D03-ordered Fe3Co, Co_Fe + Fe_Co antisite pair, charge: 0; r2SCAN; site-exchange energy for two neighboring atoms -0.20 eV
Be1 Cd1 P4 Si2 (#82), p-type conduction; HSE06 + spin-orbit coupling; highest power factor normalised by the relaxation time at 300 K 20 ×10¹⁰ W/(m K² s); highest power factor normalised by the relaxation time at 600 K 61 ×10¹⁰ W/(m K² s); highest power factor normalised by the relaxation time at 900 K 97 ×10¹⁰ W/(m K² s)
Ni1 P1 Pt1 (#11); r2SCAN; ΔEf -0.5 eV atom⁻¹
LiTlTcBr6 (P-31c); r2SCAN+rVV10; lithium electric field gradient (Vzz) 0.011 ×10²¹ V/m²; quadrupole asymmetry parameter for lithium 0.04; magnitude of CQ(Li) 0.010 MHz; maximum lithium nuclear quadrupole resonance (NQR) frequency 0.005 MHz; thallium electric field gradient (Vzz) -4.75 ×10²¹ V/m²; quadrupole asymmetry parameter for thallium 0.03
LuScSe2BrCl (Pmm2); r2SCAN+D3(BJ); ΔEf -2.2 eV atom⁻¹
Ag1 Al1 Mg2 Te4 (#121), -1.5% biaxial strain in the (100) plane, other dimensions held; r2SCAN; harmonic average of the effective mass of holes over crystal directions 0.482 mₑ; strain-induced change in total energy 4.221 meV/atom; average in-plane normal stress (+ tensile, − compressive) -1.437 GPa
Rh2Ag3 (R-3m), at 4 GPa; PBEsol; DOS near EF (about ±0.2 eV) 0.888 states/eV per atom
Al1 Nb1 Zn1 (#74); r2SCAN; absorption cross section per unit volume of a small sphere in water from 400 to 700 nm 11 μm²/μm³; absorption cross section per unit volume of a small sphere in water from 700 to 1350 nm 4.5 μm²/μm³
C2/m SrBi2O4(100) on Fd-3m La2Zr2O7(110); r2SCAN+rVV10; work of separation per unit area 0.482 J m-2; smallest cross-interface atomic separation 2.26 Å; interfacial dipole shift -0.601 eV
Mo1 O12 Sc6 (#148), antisite Mo on the Sc sublattice, in the growth that favours it most; r2SCAN with HSE06 band edges (remark: further charges may be stable); ΔEf(q = +3) with the Fermi energy at the VBM -8.29 eV; ΔEf(q = +2) with the Fermi energy at the VBM -5.42 eV; ΔEf(q = +1) with the Fermi energy at the VBM -2.40 eV
O8 Sr2 Zr3 (#12), at 300 K; r2SCAN; phonon frequency below which 50% of the heat is carried for a grain size of 100 nm 74 cm-1; phonon frequency below which 90% of the heat is carried for a grain size of 100 nm 213 cm-1
AlGaSb2(001)/NiGe interface; r2SCAN; interfacial energy 0.781 J m-2